Computed values

Task: estimate the r²SCAN result for UIr₂Zn₂₀ in Fd-3m, no. 227.
Answer: closest Ir–Zn contact distance 2.50 Å, first-neighbor distance r(Zn–Zn) 2.59 Å and closest U–Zn contact distance 3.05 Å

Q: What does r²SCAN give for Y₂HfPt₃Si₄ in P-4m2, no. 115?
A: The closest Pt–Si contact distance is 2.41 Å, the closest Hf–Si contact distance is 2.63 Å and the closest Y–Si contact distance is 3.14 Å.

Q: What does r²SCAN give for Ba₂LaBiO₆ in R-3, no. 148?
A: The closest Bi–O contact distance is 2.11 Å, the closest La–O contact distance is 2.37 Å and the closest Ba–O contact distance is 2.73 Å.

Task: estimate the r²SCAN result for ScRh₂Sn₂ in Pmmn, no. 59.
Answer: closest Rh–Sn contact distance 2.69 Å and closest Sc–Rh contact distance 2.72 Å

Task: estimate the r²SCAN result for CsKMo₃O₁₀ in P-1, no. 2.
Answer: closest Mo–O contact distance 1.71 Å, closest K–O contact distance 2.66 Å and closest Cs–O contact distance 3.04 Å

Q: What does r²SCAN+rVV10 give for Tl2SrMgCl6 in R-3?
A: The closest Mg–Cl contact distance is 2.49 Å, the closest Sr–Cl contact distance is 2.84 Å and the closest Tl–Cl contact distance is 3.19 Å.

Task: estimate the r²SCAN result for GaPO4 in I-4.
Answer: closest P–O contact distance 1.53 Å and closest Ga–O contact distance 1.82 Å

Q: What does r²SCAN+rVV10 give for CdAsCl in P2₁/m, no. 11?
A: The first-neighbor distance r(As–As) is 2.49 Å and the closest Cd–Cl contact distance is 2.55 Å.